Calculated properties

1. K3CuO2 (Ibam): SevenNet-l3i5 (machine-learned potential) cell volume 498.1 Å³, number of formula units Z 4, volume per atom 20.75 Å³
2. GdYS3 (Pnma): DFT (r2SCAN) cell volume (20 atoms) 438.8 Å³, volume per atom 21.94 Å³